Calculated properties

HSE run on Rb₃K₃CoF₈ [R3̄m] finished: computed electronic band gap = 4.3 eV